Calculated properties

| Compound | Symmetry | Functional | Result |
|---|---|---|---|
| tetragonal IrCoNi$_2$Si$_8$ (iridium cobalt nickel silicide) | P4mm | PET-OMat-S (machine-learned potential) | unit-cell volume (12 atoms) 164.6 Å³; volume per atom 13.72 Å³ |
| Sc3SnC | Pm-3m | DFT-PBEsol | unit-cell volume (5 atoms) 90.18 Å³ |
| tetragonal scheelite bismuth vanadium tetraoxide | I4$_1$/a | r²SCAN+SOC | unit-cell volume (Z = 4) 305.5 Å³ |
| Ag2TeBr6 | R-3 | optB88-vdW | unit-cell volume (hexagonal axes, 27 atoms) 798.0 Å³ |
| hexagonal PrYCo$_2$Si$_2$ (praseodymium yttrium cobalt silicide) | P6$_3$/mmc | DFT-PBE | unit-cell volume (12 atoms) 227.0 Å³ |
| trigonal Bi$_7$Te$_5$ (bismuth telluride) | P-3m1 | r²SCAN+rVV10 | unit-cell volume (Z = 1) 415.8 Å³ |
| monoclinic InScN$_2$ (indium scandium nitride) | Cm | DFT-PBEsol | unit-cell volume 235.4 Å³; number of formula units Z 4; volume per atom 14.71 Å³ |
| Pt3C2O2 | P-31m | r²SCAN+rVV10 | unit-cell volume (14 atoms) 212.8 Å³ |
| tetragonal HfSe (hafnium selenide) | I4$_1$md | vdW-DF3-opt1 | unit-cell volume (Z = 4) 153.3 Å³ |
| rhombohedral KBiSTe | R3m | SevenNet-0 (machine-learned potential) | unit-cell volume (hexagonal axes, Z = 3) 395.0 Å³ |
| LiGaSi | F-43m | DFT-r2SCAN | unit-cell volume 201.8 Å³; number of formula units Z 4 |
| monoclinic TiNb$_2$TaC$_4$ (titanium niobium tantalum carbide) | P2/m | BEEF-vdW | unit-cell volume 88.05 Å³; number of atoms in the cell 8 |
| zincblende tantalum(IV) carbide | - | DFT-PBEsol | unit-cell volume 110.2 Å³; number of atoms in the cell 8 |
| triclinic Ge$_2$SnSiO$_8$ | P1 | DFT-PBEsol | unit-cell volume (12 atoms) 205.2 Å³ |
| hcp aluminium | P6$_3$/mmc | MEAM (force field) | unit-cell volume 33.31 Å³; number of atoms in the cell 2 |
| Pb2TiHfO6 | P4/mmm | MACE-MPA-0 (machine-learned potential) | unit-cell volume 135.1 Å³; number of formula units Z 1; volume per atom 13.51 Å³ |
| rhombohedral intermetallic Y$_3$MnAu$_5$ | R-3 | DFT-r2SCAN | unit-cell volume (hexagonal axes) 1139 Å³; number of atoms in the cell 54 |
| Bi3SbS6 | Pm | r²SCAN+rVV10 | unit-cell volume (20 atoms) 517.2 Å³ |
| hexagonal Ti$_{12}$AlCd$_3$P$_2$ (titanium aluminum cadmium phosphide) | P-6 | DFT-PBEsol | unit-cell volume (Z = 1) 298.7 Å³ |
| SrAgAsO4 | Cmcm | DFT-r2SCAN | unit-cell volume (Z = 4) 425.3 Å³; volume per atom 15.19 Å³ |
| tetragonal Ba$_2$HgFeS$_4$ (barium mercury iron sulfide) | P4/mmm | SevenNet-l3i5 (machine-learned potential) | unit-cell volume 236.9 Å³; number of atoms in the cell 8 |
| rhombohedral perovskite AlLaO$_3$ | - | DFT-PBEsol | unit-cell volume (hexagonal axes) 324.9 Å³; number of formula units Z 6; volume per atom 10.83 Å³ |
| orthorhombic intermetallic V$_2$Al | Cmcm | SCAN+rVV10 | unit-cell volume 165.1 Å³; number of formula units Z 4 |
| orthorhombic SiCAs$_2$ | Pmn2$_1$ | rev-vdW-DF2 | unit-cell volume (Z = 2) 139.0 Å³ |